DFT results

With DFT (LDA), we obtain for InHO in P1̄, No. 2 (remark: doubtful: it relaxed to a cell whose proportions differ from the given one's by over 8%) a volume of the conventional unit cell of 82.45 Å³ and a number of formula units Z of 2. With DFT-PBEsol, we obtain for AgY₂F₈ in C2/m, No. 12 a volume of the conventional unit cell of 318.8 Å³, a number of atoms in the cell of 22 and a volume per atom of 14.49 Å³.